Computed values

## tetragonal La6YSe8 (space group I4/mmm), neutral missing Se atom (VSe) (6-fold site), cell size N_atoms = 30
vdW-DF results
electronic density of states near the Fermi level (within about 0.4 eV): 0.545 states/eV per atom

## tetragonal RuPt4Cu2Al (space group P4/mmm), neutral Al antisite on the Cu site (AlCu) (next to 4 Al and 8 Pt), cell size N_atoms = 32
r²SCAN results
electronic density of states near the Fermi level (within about 0.4 eV): 0.849 states/eV per atom

## tetragonal La2Rh4Ge3Si (space group P-4m2), Ag atom occupying a Rh lattice site (AgRh) (site 1 of 3), substituted fraction x = 1/16
HSE12s results
electronic density of states near the Fermi level (within about 0.4 eV): 0.496 states/eV per atom

## LuFe2Si2 (space group I4/mmm), neutral Si vacancy, 25-atom cell
r²SCAN results
remark: doubtful
electronic density of states near the Fermi level (within about 0.4 eV): 0.575 states/eV per atom
spin polarisation of the electronic states near the Fermi level: 9.80 %
net spin magnetic moment per cell: 3.296 Bohr magnetons
largest single-site spin moment (m_max): 2.290 Bohr magnetons

## Y2PtPd5 (space group Pbam)
HISS results
electronic density of states near the Fermi level (within about 0.4 eV): 0.243 states/eV per atom

## Heusler MnCo2Si (space group Fm-3m), In atom occupying a Mn lattice site (InMn), substituted fraction x = 1/8
GGA-PBEsol results
electronic density of states near the Fermi level (within about 0.4 eV): 0.403 states/eV per atom
net spin magnetic moment per cell: 36 Bohr magnetons
largest single-site spin moment (m_max): 2.955 Bohr magnetons

## monoclinic Rh7Pt5 (space group C2/m), Au atom occupying a Pt lattice site (AuPt) (next to 3 Pt and 9 Rh), Au doping level: 6.67%
r²SCAN+rVV10 results
electronic density of states near the Fermi level (within about 0.4 eV): 1.504 states/eV per atom

## trigonal HfV3S3Se5 (space group P3m1), fixed HfSn3S3Se5 cell
r²SCAN+D3(BJ) results
electronic density of states near the Fermi level (within about 0.4 eV): 0.637 states/eV per atom
spin polarisation of the electronic states near the Fermi level: 77.56 %
largest single-site spin moment (m_max): 1.544 Bohr magnetons

## orthorhombic tin antimonide (SnSb) (space group Pmna), (2+2) SL
LDA results
electronic density of states near the Fermi level (within about 0.4 eV): 0.461 states/eV per atom

## tetragonal V5Sb4 (space group I4/m), W atom occupying a vanadium lattice site (W_V) (12-fold site), substituted fraction x = 1/15
GGA-PBEsol results
electronic density of states near the Fermi level (within about 0.4 eV): 0.686 states/eV per atom

## orthorhombic Sc6Pd3Li2Ag (space group Immm)
GGA-PBEsol results
electronic density of states near the Fermi level (within about 0.4 eV): 0.833 states/eV per atom
Voigt–Reuss–Hill shear modulus: 34.57 GPa
E_Hill: 91.70 GPa
ω_max(Γ) of the simulation cell: 376.6 cm-1
excess enthalpy over a mechanical mixture of Fm-3m Sc2PdAg and Fm-3m Sc2PdLi: -3.170 meV/atom
Poisson's ratio (Hill): 0.326

## orthorhombic AuGa (space group Pnma), Pb atom occupying a Ga lattice site (PbGa), substituted fraction x = 1/16
GGA-PBEsol results
remark: doubtful: it relaxed to a cell whose proportions differ from the given one's by over 8%
electronic density of states near the Fermi level (within about 0.4 eV): 0.275 states/eV per atom

## trigonal Hf2Ti3NbN6 (space group P-3m1)
WC results
electronic density of states near the Fermi level (within about 0.4 eV): 0.410 states/eV per atom

## tetragonal Hf6ZrTiN2 (space group P4/mmm), P4/mmm configuration, 33% heteroatomic pairs
HSE03 results
electronic density of states near the Fermi level (within about 0.4 eV): 0.760 states/eV per atom

## Hf4CoNi3Si4 (space group Pmm2), on the lattice of V4CoNi3Si4
r²SCAN results
electronic density of states near the Fermi level (within about 0.4 eV): 0.413 states/eV per atom

## trigonal Ru3PtNi3Ge4 (space group P3m1)
SOGGA results
electronic density of states near the Fermi level (within about 0.4 eV): 0.738 states/eV per atom

## Hf3C2Sb (space group P63/mmc), +1.5% biaxial strain in the (0001) plane, other dimensions held
r²SCAN results
electronic density of states near the Fermi level (within about 0.4 eV): 0.343 states/eV per atom
avg. in-plane stress (+ = tension): 5.843 GPa

## rhombohedral GeSb3 (space group R-3m)
HSE results
remark: doubtful
electronic density of states near the Fermi level (within about 0.4 eV): 0.339 states/eV per atom
mixing energy relative to Sb and Ge in the R-3m structure: 35.51 meV/atom

## Co3Cu2AgSb6 (space group R-3), on the lattice of Co3AgPd2Sb6
OFR2 results
electronic density of states near the Fermi level (within about 0.4 eV): 0.638 states/eV per atom

## Sn4Si3 (space group R3m), +2% biaxial strain in the (0001) plane, other dimensions held
r²SCAN results
electronic density of states near the Fermi level (within about 0.4 eV): 0.075 states/eV per atom
strain energy Es: 9.182 meV/atom
avg. in-plane stress (+ = tension): 2.506 GPa

## monoclinic La3Pt2Zn4 (space group C2/m)
HSE results
electronic density of states near the Fermi level (within about 0.4 eV): 0.605 states/eV per atom

## 9R-barium ruthenate
WC results
electronic density of states near the Fermi level (within about 0.4 eV): 0.600 states/eV per atom

## hexagonal Cu6GaSn (space group P-6m2)
r²SCAN results
electronic density of states near the Fermi level (within about 0.4 eV): 0.279 states/eV per atom

## trigonal Zr4S2Se5Te (space group P3m1)
rVV10 results
electronic density of states near the Fermi level (within about 0.4 eV): 0.238 states/eV per atom
Voigt–Reuss–Hill shear modulus: 21.55 GPa
E_Hill: 53.69 GPa
C11: 103.0 GPa
C12: 23.55 GPa
C13: 12.16 GPa

## Ta3Mo5 (space group Im-3m), neutral Ta-on-Mo antisite (next to 8 Mo), 32-atom cell
MGGAC results
electronic density of states near the Fermi level (within about 0.4 eV): 0.591 states/eV per atom

## cubic Ag3SbO4 (space group P-43n), -1% strain applied along the [110] axis
LAK results
electronic density of states near the Fermi level (within about 0.4 eV): 0.368 states/eV per atom

## PdAl4Si (space group I41/amd)
HSE results
electronic density of states near the Fermi level (within about 0.4 eV): 0.216 states/eV per atom

## SrNiSnGe2 (space group I4mm)
SCAN results
electronic density of states near the Fermi level (within about 0.4 eV): 0.355 states/eV per atom

## tetragonal Cr2Mn3Al (space group P4/mmm)
SOGGA results
electronic density of states near the Fermi level (within about 0.4 eV): 0.871 states/eV per atom

## orthorhombic TiV2Co6Sn3 (space group Immm), at a pressure of 8 GPa
r²SCAN+rVV10 results
electronic density of states near the Fermi level (within about 0.4 eV): 0.408 states/eV per atom
spin polarisation of the electronic states near the Fermi level: 97.44 %
largest single-site spin moment (m_max): 1.196 Bohr magnetons

## rhombohedral Bi2AsSe (space group R-3m), neutral missing Bi atom (VBi), cell size N_atoms = 28
r²SCAN results
electronic density of states near the Fermi level (within about 0.4 eV): 0.422 states/eV per atom

## trigonal TiMo3Se2Te6 (space group P3m1), (0001)-plane biaxial strain: -1.5%
r²SCAN+rVV10 results
electronic density of states near the Fermi level (within about 0.4 eV): 0.281 states/eV per atom
strain energy Es: 6.033 meV/atom
avg. in-plane stress (+ = tension): -2.440 GPa